Q: What does r2SCAN+rVV10 give for CsP3O8 in P-3?
A: The magnetic moment is 0.00 μB per formula unit.

Q: What does r2SCAN give for monoclinic BeNi₂Si in P2₁?
A: The magnetic moment is 0.00 μB per formula unit.

Q: What does PBEsol give for MoCo2NiAl2 in I4mm?
A: The magnetic moment is 0.42 μB per formula unit.

Task: estimate the r2SCAN+rVV10 result for tetragonal Co₂CuMnN in P4/mmm.
Answer: magnetic moment 6.53 μB per formula unit